When TlSr4Fe2O9 [Fmm2] is calculated with r2SCAN+U, the total magnetic moment is 0.00 μB/formula unit.
When MgAl2Se2S2 [R-3m] is calculated with r2SCAN meta-GGA, the total spin moment per formula unit is 0.00 μB.
When BeHfO3 [R-3c] is calculated with r2SCAN meta-GGA, the total magnetic moment per formula unit is 0.00 μB.
We ran r2SCAN meta-GGA on CoNi [Pmmn] and found that its total magnetic moment is 2.6 μB per formula unit.
We ran MS2 on NbIrTiAl [F-43m] (remark: not the ground state) and found that its M_tot per f.u. is 2.76 μ_B.
We ran r2SCAN meta-GGA on CaTiSe2 [P-1] and found that its magnetic moment is 0.00 μB/formula unit.
We ran r2SCAN meta-GGA on VSiB [Pmmm] and found that its magnetic moment is 0.00 μB/formula unit.
We ran r2SCAN+rVV10 on HoScCl6 [F222] (remark: 4f moments left out) and found that its M_tot per f.u. is 0.00 μ_B.